{"compound": "La₂ON", "space_group": "No. 166", "method": "r2SCAN", "cell volume per atom [Å³/atom]": 17.8}
{"compound": "Sr3Pd2Ge4", "space_group": "C2/m", "method": "r2SCAN", "unscreened plasma energy of the conduction electrons [eV]": 3.67, "lowest principal unscreened plasma frequency [eV]": 1.17, "energy of the lowest-lying plasmon [eV]": 12.62, "solar-weighted absorptance of an optically thick sample [%]": 52, "visible light transmission (VLT) through a 10 nm film [%]": 37, "hyperbolic bandwidth [eV]": 0.64}
{"compound": "paraelectric antimony sulfoiodide", "space_group": "No. 62", "method": "PBEsol", "static dielectric constant": 51.4, "measured": "SbSI (phase not stated): static permittivity = 2000 (273 K, at 100 kHz)"}
{"compound": "monolayer MoSSe (Se side down) on Al(110)", "method": "r²SCAN+rVV10 with HSE06 band edges", "remark": "this method failed a lab check: a barrier's change between two contacts, against spectra", "electron barrier height [eV]": 0.562, "hole barrier height [eV]": 1.39}